DFT results

CuZn2In [P21/m, no. 11] was studied in r²SCAN, where its Zn NQCC (absolute value) equals 7.38 MHz, its frequency of the uppermost Zn NQR line equals 2.02 MHz, its In-site V_zz equals 14.5 ×10²¹ V/m², its EFG asymmetry (In) equals 0.86, its In NQCC (absolute value) equals 271 MHz and its frequency of the uppermost In NQR line equals 42.4 MHz.

Within TM, Ti_Ta in TaVRh6 [P4/mmm, no. 123] (1 out of 4) is found to have a density of electronic states g(E) within roughly 0.4 eV on either side of the Fermi level of 0.641 states/eV per atom.

Within r²SCAN, Fe3Al4 [I4/mmm, no. 139] is found to have a CIELAB lightness L* of 76, a colour parameter a* of 0.00, a CIELAB b* of 0.00 and a C* (CIELAB color) of 0.00.

Within r2SCAN+rVV10 shifted to the HSE06 gap, TlPbSCl [P3m1] is found to have a refractive index perpendicular to the c axis at 589 nm of 2.85 and a RI at 589 nm (along c) of 2.91.